Calculated properties

crystal & space group & theory & result \\
\hline
Ba$_2$LaBiO$_6$ & R$\bar{3}$, rhombohedral & r2SCANh & unit cell volume (hexagonal axes) 507.3 Å³; number of atoms in the cell 30; volume per atom 16.91 Å³ \\
LaAuGa$_2$ & Cmcm, orthorhombic & r2SCAN+rVV10 & unit cell volume 348.3 Å³; number of atoms in the cell 16; volume per atom 21.77 Å³ \\
Mg$_2$InAsN$_4$ & Pmn2$_1$, orthorhombic & HSE06 & cell volume V (Z = 2) 203.2 Å³ \\
GaScN2 & P4/mmm & PBEsol & cell volume 41.75 Å³; number of formula units Z 1 \\
tantalum disilicide (TaSi$_2$) & I4/mmm, tetragonal & LDA & cell volume V (6 atoms) 85.12 Å³; volume per atom 14.19 Å³ \\
Ga$_2$AlAs$_2$Sb & Imm2, orthorhombic & PBEsol & volume of the unit cell (Z = 2) 296.8 Å³ \\
potassium tribromide (KBr$_3$) & P$\bar{1}$, triclinic & r2SCAN & conventional cell volume 305.2 Å³; number of atoms in the cell 8 \\
InGaAlP$_3$ & P3m1, trigonal & PBE & volume of the conventional unit cell (Z = 1) 135.8 Å³; volume per atom 22.64 Å³ \\
Gd$_3$Pd$_2$Rh$_4$In$_3$ & Imm2, orthorhombic & HISS & volume of the unit cell 448.1 Å³; number of formula units Z 2; volume per atom 18.67 Å³ \\
Na$_3$TeF & Pm$\bar{3}$m, cubic & r2SCAN+rVV10 & unit-cell volume (Z = 1) 99.90 Å³; volume per atom 19.98 Å³ \\
Bh CoPt & - & MACE-MPA-0 (machine-learned potential) & cell volume (2 atoms) 27.41 Å³ \\
Cs3RbMn2I8 & P-3m1 & r2SCAN+U+rVV10 & unit cell volume (14 atoms) 694.4 Å³ \\
Cu$_2$SiTeS$_2$ & Cc, monoclinic & PET-OMat-S (machine-learned potential) & cell volume 489.2 Å³; number of atoms in the cell 24 \\
FeCo4Ni3 & Pm & EAM (force field) & unit cell volume 88.75 Å³; number of formula units Z 1 \\
La$_3$Mo$_4$O$_{16}$F & P$\bar{1}$, triclinic & r2SCAN+rVV10 & conventional cell volume 729.6 Å³; number of atoms in the cell 48; volume per atom 15.20 Å³ \\
Pb$_3$Ge$_2$SSe$_4$ & R3m, rhombohedral & PET-OMat-S (machine-learned potential) & cell volume V (hexagonal axes) 806.2 Å³; number of formula units Z 3; volume per atom 26.87 Å³ \\
InGa3N4 & Cm & HSE06 & cell volume 197.4 Å³; number of formula units Z 2; volume per atom 12.34 Å³ \\
SrTiN2 & P4/nmm & PBEsol & cell volume V 113.9 Å³; number of atoms in the cell 8 \\
K2AuCuSe2 & C2/m & LDA & cell volume V (12 atoms) 339.9 Å³ \\
Cu$_3$AgAl$_4$O$_8$ & R$\bar{3}$m, rhombohedral & HSE06 & conventional cell volume (hexagonal axes, Z = 3) 490.8 Å³; volume per atom 10.22 Å³ \\
Cu$_2$ZnSnTeSe$_3$ & Cm, monoclinic & HSE06+D3 & volume of the conventional unit cell (Z = 2) 377.0 Å³ \\
W$_2$Mo$_2$Ni & P1, triclinic & r2SCAN & cell volume 74.72 Å³; number of formula units Z 1 \\
TiCoPt$_2$ & I4/mmm, tetragonal & r2SCAN & unit-cell volume 113.3 Å³; number of atoms in the cell 8 \\
hexagonal magnesium diboride & - & SevenNet-0 (machine-learned potential) & volume of the conventional unit cell (Z = 1) 28.82 Å³ \\